We ran r²SCAN on MnScInS4 (No. 74) (absolute temperature 300 K) and found that its a-axis lattice thermal conductivity is 5.2 W/(m·K), its lattice contribution to the b-axis thermal conductivity is 5.8 W/(m·K) and its c-axis phonon thermal conductivity k_ph is 5.0 W/(m·K).
When Ti2Ge3Si (No. 51) (absolute temperature 600 K) is calculated with r²SCAN (remark: metallic, and in good metals electrons carry most of the heat; by r2SCAN, their part is 31 W/(m K) at 300 K; the lattice part leaves out scattering by electrons, so may be too high), the a-axis lattice thermal conductivity is 8.0 W/(m·K), the lattice contribution to the b-axis thermal conductivity is 7.5 W/(m·K) and the c-axis phonon thermal conductivity k_ph is 3.7 W/(m·K).
We ran r²SCAN+rVV10 on SrMg2As2 (No. 164) (absolute temperature 300 K) and found that its a-axis lattice thermal conductivity is 8.9 W/(m·K), its lattice contribution to the b-axis thermal conductivity is 8.9 W/(m·K) and its c-axis phonon thermal conductivity k_ph is 8.3 W/(m·K).
When fergusonite lutetium niobate (No. 15) (absolute temperature 300 K) is calculated with r²SCAN, the phonon thermal conductivity is 4.9 W/(m·K), the κ_lat without phonon-isotope scattering is 4.9 W/(m·K), the lattice contribution to the thermal conductivity with 100 nm grains is 3.7 W/(m·K), the lattice thermal diffusivity (D_lat) is 1.9 mm²/s, the volumetric specific heat at constant volume is 2.65 MJ/(m³ K) and the heat-capacity-weighted anharmonic phonon linewidth as a percentage of frequency is 2.5.
We ran r²SCAN+U on Mn2CrTaO6 (R3) (at 600 K) and found that its phonon thermal conductivity is 3.0 W/(m·K), its κ_lat without phonon-isotope scattering is 3.0 W/(m·K), its lattice contribution to the thermal conductivity with 100 nm grains is 2.2 W/(m·K), its lattice thermal diffusivity (D_lat) is 0.84 mm²/s, its volumetric specific heat at constant volume is 3.52 MJ/(m³ K) and its heat-capacity-weighted anharmonic phonon linewidth as a percentage of frequency is 5.9.
We ran r²SCAN on CdSnGeAsP (No. 1) (absolute temperature 300 K) and found that its phonon thermal conductivity is 3.1 W/(m·K), its κ_lat without phonon-isotope scattering is 3.1 W/(m·K), its lattice contribution to the thermal conductivity with 100 nm grains is 1.9 W/(m·K), its lattice thermal diffusivity (D_lat) is 1.9 mm²/s, its volumetric specific heat at constant volume is 1.61 MJ/(m³ K) and its heat-capacity-weighted anharmonic phonon linewidth as a percentage of frequency is 1.8.
When Ba2MgSbAs (No. 36) (absolute temperature 300 K) is calculated with r²SCAN+rVV10, the phonon thermal conductivity is 1.4 W/(m·K), the κ_lat without phonon-isotope scattering is 1.4 W/(m·K), the lattice contribution to the thermal conductivity with 100 nm grains is 0.97 W/(m·K), the lattice thermal diffusivity (D_lat) is 1.2 mm²/s, the volumetric specific heat at constant volume is 1.15 MJ/(m³ K) and the heat-capacity-weighted anharmonic phonon linewidth as a percentage of frequency is 2.7.
We ran r²SCAN on γ-tin nitride (absolute temperature 600 K) and found that its phonon thermal conductivity is 19 W/(m·K), its κ_lat without phonon-isotope scattering is 19 W/(m·K), its lattice contribution to the thermal conductivity with 100 nm grains is 8.5 W/(m·K), its lattice thermal diffusivity (D_lat) is 6.5 mm²/s, its volumetric specific heat at constant volume is 2.88 MJ/(m³ K) and its heat-capacity-weighted anharmonic phonon linewidth as a percentage of frequency is 1.6.
When Al4(P2S6)3 (No. 5) (absolute temperature 600 K) is calculated with r²SCAN+rVV10, the a-axis lattice thermal conductivity is 3.9 W/(m·K), the lattice contribution to the b-axis thermal conductivity is 3.9 W/(m·K) and the c-axis phonon thermal conductivity k_ph is 1.2 W/(m·K).
When ThFeAsN (No. 129) (absolute temperature 300 K) is calculated with r²SCAN, the a-axis lattice thermal conductivity is 20 W/(m·K), the lattice contribution to the b-axis thermal conductivity is 20 W/(m·K) and the c-axis phonon thermal conductivity k_ph is 4.3 W/(m·K).
When Li8GeO6 (No. 185) (absolute temperature 300 K) is calculated with r²SCAN, the phonon thermal conductivity is 7.5 W/(m·K), the κ_lat without phonon-isotope scattering is 7.7 W/(m·K), the lattice contribution to the thermal conductivity with 100 nm grains is 5.1 W/(m·K), the lattice thermal diffusivity (D_lat) is 2.4 mm²/s, the volumetric specific heat at constant volume is 3.16 MJ/(m³ K) and the heat-capacity-weighted anharmonic phonon linewidth as a percentage of frequency is 2.4.
We ran r²SCAN on Ba3MgPt2O9 (P63/mmc) (at 600 K) (remark: metallic, and in good metals electrons carry most of the heat; the lattice part leaves out scattering by electrons, so may be too high) and found that its phonon thermal conductivity is 1.7 W/(m·K), its κ_lat without phonon-isotope scattering is 1.7 W/(m·K), its lattice contribution to the thermal conductivity with 100 nm grains is 1.4 W/(m·K), its lattice thermal diffusivity (D_lat) is 0.58 mm²/s, its volumetric specific heat at constant volume is 2.83 MJ/(m³ K) and its heat-capacity-weighted anharmonic phonon linewidth as a percentage of frequency is 5.8.
We ran r²SCAN on FeB-type hafnium monosilicide (absolute temperature 600 K) (remark: metallic, and in good metals electrons carry most of the heat; by r2SCAN, their part is 41 W/(m K) at 300 K; the lattice part leaves out scattering by electrons, so may be too high) and found that its phonon thermal conductivity is 18 W/(m·K), its κ_lat without phonon-isotope scattering is 19 W/(m·K), its lattice contribution to the thermal conductivity with 100 nm grains is 10 W/(m·K), its lattice thermal diffusivity (D_lat) is 7.5 mm²/s, its volumetric specific heat at constant volume is 2.37 MJ/(m³ K) and its heat-capacity-weighted anharmonic phonon linewidth as a percentage of frequency is 0.66.
We ran r²SCAN on MgHgO2 (R-3m) (at 600 K) and found that its phonon thermal conductivity is 9.6 W/(m·K), its κ_lat without phonon-isotope scattering is 9.7 W/(m·K), its lattice contribution to the thermal conductivity with 100 nm grains is 7.6 W/(m·K), its lattice thermal diffusivity (D_lat) is 3.3 mm²/s, its volumetric specific heat at constant volume is 2.92 MJ/(m³ K) and its heat-capacity-weighted anharmonic phonon linewidth as a percentage of frequency is 4.9.
When Ac2NI2Cl (No. 72) (absolute temperature 600 K) is calculated with r²SCAN+rVV10, the phonon thermal conductivity is 0.82 W/(m·K), the κ_lat without phonon-isotope scattering is 0.83 W/(m·K), the lattice contribution to the thermal conductivity with 100 nm grains is 0.74 W/(m·K), the lattice thermal diffusivity (D_lat) is 0.61 mm²/s, the volumetric specific heat at constant volume is 1.34 MJ/(m³ K) and the heat-capacity-weighted anharmonic phonon linewidth as a percentage of frequency is 4.6.
We ran r²SCAN on CeCrS3 (No. 62) (absolute temperature 300 K) and found that its phonon thermal conductivity is 4.6 W/(m·K), its κ_lat without phonon-isotope scattering is 4.6 W/(m·K), its lattice contribution to the thermal conductivity with 100 nm grains is 3.2 W/(m·K), its lattice thermal diffusivity (D_lat) is 2.4 mm²/s, its volumetric specific heat at constant volume is 1.93 MJ/(m³ K) and its heat-capacity-weighted anharmonic phonon linewidth as a percentage of frequency is 1.0.
When Sr2FeAl3O8 (No. 4) (absolute temperature 300 K) is calculated with r²SCAN+U, the phonon thermal conductivity is 2.2 W/(m·K), the κ_lat without phonon-isotope scattering is 2.2 W/(m·K), the lattice contribution to the thermal conductivity with 100 nm grains is 1.7 W/(m·K), the lattice thermal diffusivity (D_lat) is 1.0 mm²/s, the volumetric specific heat at constant volume is 2.13 MJ/(m³ K) and the heat-capacity-weighted anharmonic phonon linewidth as a percentage of frequency is 2.5.
When Mg2Rh3O8 (No. 12) (absolute temperature 300 K) is calculated with r²SCAN, the a-axis lattice thermal conductivity is 6.6 W/(m·K), the lattice contribution to the b-axis thermal conductivity is 11 W/(m·K) and the c-axis phonon thermal conductivity k_ph is 13 W/(m·K).
When Zn4MnSe4S (Imm2) (at 300 K) is calculated with r²SCAN, the a-axis lattice thermal conductivity is 14 W/(m·K), the lattice contribution to the b-axis thermal conductivity is 11 W/(m·K) and the c-axis phonon thermal conductivity k_ph is 13 W/(m·K).
When MnZr(BO3)2 (No. 148) (absolute temperature 600 K) is calculated with r²SCAN+U, the phonon thermal conductivity is 3.4 W/(m·K), the κ_lat without phonon-isotope scattering is 3.5 W/(m·K), the lattice contribution to the thermal conductivity with 100 nm grains is 2.9 W/(m·K), the lattice thermal diffusivity (D_lat) is 1.0 mm²/s, the volumetric specific heat at constant volume is 3.39 MJ/(m³ K) and the heat-capacity-weighted anharmonic phonon linewidth as a percentage of frequency is 3.5.
When delafossite CuCoO2 (absolute temperature 600 K) is calculated with r²SCAN+U, the a-axis lattice thermal conductivity is 47 W/(m·K), the lattice contribution to the b-axis thermal conductivity is 47 W/(m·K) and the c-axis phonon thermal conductivity k_ph is 50 W/(m·K).
We ran r²SCAN on SrCa3Ge2 (No. 26) (absolute temperature 600 K) and found that its phonon thermal conductivity is 0.77 W/(m·K), its κ_lat without phonon-isotope scattering is 0.77 W/(m·K), its lattice contribution to the thermal conductivity with 100 nm grains is 0.70 W/(m·K), its lattice thermal diffusivity (D_lat) is 0.55 mm²/s, its volumetric specific heat at constant volume is 1.40 MJ/(m³ K) and its heat-capacity-weighted anharmonic phonon linewidth as a percentage of frequency is 4.6.
When luzonite-type InGa3P4 (No. 215) (absolute temperature 300 K) is calculated with r²SCAN, the phonon thermal conductivity is 61 W/(m·K), the κ_lat without phonon-isotope scattering is 64 W/(m·K), the lattice contribution to the thermal conductivity with 100 nm grains is 14 W/(m·K), the lattice thermal diffusivity (D_lat) is 36 mm²/s, the volumetric specific heat at constant volume is 1.69 MJ/(m³ K) and the heat-capacity-weighted anharmonic phonon linewidth as a percentage of frequency is 0.46.
When ZnNiPt2O6 (No. 65) (absolute temperature 300 K) is calculated with r²SCAN+U, the a-axis lattice thermal conductivity is 24 W/(m·K), the lattice contribution to the b-axis thermal conductivity is 19 W/(m·K) and the c-axis phonon thermal conductivity k_ph is 36 W/(m·K).
We ran r²SCAN+rVV10 on Rb4LaCe3S8 (No. 166) (absolute temperature 600 K) and found that its phonon thermal conductivity is 1.7 W/(m·K), its κ_lat without phonon-isotope scattering is 1.7 W/(m·K), its lattice contribution to the thermal conductivity with 100 nm grains is 1.4 W/(m·K), its lattice thermal diffusivity (D_lat) is 1.3 mm²/s, its volumetric specific heat at constant volume is 1.37 MJ/(m³ K) and its heat-capacity-weighted anharmonic phonon linewidth as a percentage of frequency is 4.4.
We ran r²SCAN+rVV10 on Mg2SeBr2 (No. 166) (absolute temperature 300 K) and found that its a-axis lattice thermal conductivity is 5.0 W/(m·K), its lattice contribution to the b-axis thermal conductivity is 5.0 W/(m·K) and its c-axis phonon thermal conductivity k_ph is 0.76 W/(m·K).
When PtSe4 (No. 14) (absolute temperature 300 K) is calculated with r²SCAN+rVV10 (remark: metallic, and in good metals electrons carry most of the heat; the lattice part leaves out scattering by electrons, so may be too high), the phonon thermal conductivity is 5.4 W/(m·K), the κ_lat without phonon-isotope scattering is 5.6 W/(m·K), the lattice contribution to the thermal conductivity with 100 nm grains is 3.3 W/(m·K), the lattice thermal diffusivity (D_lat) is 3.1 mm²/s, the volumetric specific heat at constant volume is 1.73 MJ/(m³ K) and the heat-capacity-weighted anharmonic phonon linewidth as a percentage of frequency is 0.80.
When Ca2TaMoO6 (No. 14) (absolute temperature 600 K) is calculated with r²SCAN+U, the a-axis lattice thermal conductivity is 3.4 W/(m·K), the lattice contribution to the b-axis thermal conductivity is 3.2 W/(m·K) and the c-axis phonon thermal conductivity k_ph is 3.4 W/(m·K).
When I-copper(I) tetrathiomolybdate (No. 121) (absolute temperature 300 K) is calculated with r²SCAN+rVV10, the phonon thermal conductivity is 7.0 W/(m·K), the κ_lat without phonon-isotope scattering is 7.1 W/(m·K), the lattice contribution to the thermal conductivity with 100 nm grains is 4.7 W/(m·K), the lattice thermal diffusivity (D_lat) is 4.0 mm²/s, the volumetric specific heat at constant volume is 1.76 MJ/(m³ K) and the heat-capacity-weighted anharmonic phonon linewidth as a percentage of frequency is 1.4.
When CuGaI3Br (No. 1) (absolute temperature 300 K) is calculated with r²SCAN+rVV10, the a-axis lattice thermal conductivity is 0.70 W/(m·K), the lattice contribution to the b-axis thermal conductivity is 0.62 W/(m·K) and the c-axis phonon thermal conductivity k_ph is 0.99 W/(m·K).
When brannerite-type MgV2O6 (C2/m) (at 300 K) is calculated with r²SCAN, the a-axis lattice thermal conductivity is 4.5 W/(m·K), the lattice contribution to the b-axis thermal conductivity is 7.0 W/(m·K) and the c-axis phonon thermal conductivity k_ph is 4.5 W/(m·K).
When MgBeSi2As4 (I-4) (at 300 K) is calculated with r²SCAN, the a-axis lattice thermal conductivity is 31 W/(m·K), the lattice contribution to the b-axis thermal conductivity is 31 W/(m·K) and the c-axis phonon thermal conductivity k_ph is 30 W/(m·K).